Simulation summary

When Cu₂Sn₃SiN₄ (Cm, monoclinic) is calculated with r2SCAN+rVV10, the conventional cell volume (160 atoms) is 2904 Å³.
We ran DFT (PBEsol) on TiNiGe₂ (Pmn2₁, orthorhombic) and found that its conventional cell volume is 114.5 Å³ and its number of formula units Z is 2.
When GeSn₅N₈ (Pm, monoclinic) is calculated with PET-MAD-S 1.6 (machine-learned potential), the conventional cell volume is 222.8 Å³ and the number of formula units Z is 1.
When SiSe₂ (C2/m, monoclinic) is calculated with DFT (PBEsol), the conventional cell volume is 367.2 Å³, the number of formula units Z is 6 and the volume per atom is 20.40 Å³.
When In3Li5O4 (C2/m) is calculated with SevenNet-0 (machine-learned potential), the conventional cell volume is 351.0 Å³ and the number of formula units Z is 2.
We ran DFT (PBE) on Ag and found that its conventional cell volume is 71.18 Å³ and its number of atoms in the cell is 4.
When AlNb4 (C2/m) is calculated with r2SCAN+SOC, the conventional cell volume is 176.4 Å³, the number of formula units Z is 2 and the volume per atom is 17.64 Å³.
We ran DFT (PBEsol) on AgSbSe (C2/m, monoclinic) and found that its conventional cell volume (12 atoms) is 289.4 Å³.
When Ba₂SrAg (Pnma, orthorhombic) is calculated with DFT (PBEsol), the conventional cell volume is 700.6 Å³, the number of formula units Z is 4 and the volume per atom is 43.79 Å³.
When BaVAsO₆ (P312, trigonal) is calculated with SevenNet-0 (machine-learned potential), the conventional cell volume (Z = 1) is 129.0 Å³ and the volume per atom is 14.33 Å³.
When Ti₃V₂Si₃ (P6₃/mcm, hexagonal) is calculated with DFT (r2SCAN), the conventional cell volume (Z = 2) is 228.6 Å³ and the volume per atom is 14.29 Å³.
We ran DFT (r2SCAN) on wolframite-type NiMoO₄ and found that its conventional cell volume (Z = 2) is 125.9 Å³ and its volume per atom is 10.49 Å³.
We ran DFT (r2SCAN) on HfZrP (Pnma, orthorhombic) and found that its conventional cell volume is 221.2 Å³ and its number of atoms in the cell is 12.
When TiSSe (P6₃mc, hexagonal) is calculated with optB88-vdW, the conventional cell volume (Z = 2) is 129.7 Å³.
When YAgZnAl₂ (I4mm, tetragonal) is calculated with N12, the conventional cell volume is 187.8 Å³ and the number of atoms in the cell is 10.
When Ti₂IrPtCu₂Al₂ (P4̄m2, tetragonal) is calculated with DFT (r2SCAN), the conventional cell volume is 112.8 Å³ and the number of atoms in the cell is 8.